Computed values

DFT-r2SCAN predicts that Cd2Ge2AsP3 in No. 17 has a net moment of 0.00 μB/formula unit.
DFT-r2SCAN gives Mo3N4 in P-31m a net moment of 0.00 μB/formula unit.
DFT-r2SCAN gives Pb2CoHgO4 in P4/mmm (remark: another spin order may be lower) a net moment of 1.96 μB/formula unit.
DFT-r2SCAN predicts that Rh4YSm3 in No. 229 (remark: another spin order may be lower) has a net moment of 16.18 μB/formula unit.
r²SCAN+rVV10 predicts that MoGaYO6 in No. 14 has a net moment of 0.00 μB/formula unit.
RPBE predicts that CrIr3Si4 in R3 (remark: another spin order may be lower) has a net moment of 0.92 μB/formula unit.
rev-vdW-DF2 predicts that CuSn2O3 in No. 11 has a net moment of 0.22 μB/formula unit.
r²SCAN+U+rVV10 predicts that V2TeO8 in No. 147 has a net moment of 0.00 μB/formula unit.
DFT-r2SCAN gives Pt3Y in No. 166 a net moment of 0.00 μB/formula unit.
MS2 gives C14 ScMn2 in P63/mmc a net moment of 0.19 μB/formula unit.
r²SCAN+D4 predicts that V2O5 in No. 150 has a net moment of 0.00 μB/formula unit.
DFT-r2SCAN predicts that NbRu3C in Pm-3m has a net moment of 0.00 μB/formula unit.
DFT-r2SCAN predicts that K2Mg3SiP4 in C222 has a net moment of 0.00 μB/formula unit.
DFT-HSE06 gives Ta3O8 in No. 26 (remark: the magnetic order is undecided) a net moment of 0.00 μB/formula unit.
DFT-r2SCAN gives C2HN3 in Cmc21 a net moment of 0.00 μB/formula unit.
r²SCAN+U gives UAgKCl6 in No. 163 a net moment of 2.00 μB/formula unit.
DFT-r2SCAN predicts that TlCo2Lu in No. 51 (remark: the magnetic order is undecided) has a net moment of 0.00 μB/formula unit.
DFT-r2SCAN gives SrSb2Te8Se2 in No. 20 a net moment of 0.00 μB/formula unit.
r²SCAN+rVV10 gives Pt2HfMgSb2 in No. 115 a net moment of 0.00 μB/formula unit.
r²SCAN+rVV10 gives PdS2Cl6 in C2/m a net moment of 0.00 μB/formula unit.
DFT-HSE06 gives Pt2FeTi in No. 139 a net moment of 3.28 μB/formula unit.
DFT-r2SCAN predicts that In4Co6BiAu in No. 156 (remark: another spin order may be lower) has a net moment of 9.22 μB/formula unit.
DFT-r2SCAN predicts that Ca2Al2O5 in Ima2 has a net moment of 0.00 μB/formula unit.
r²SCAN+U predicts that Na4KF5 in No. 139 has a net moment of 0.00 μB/formula unit.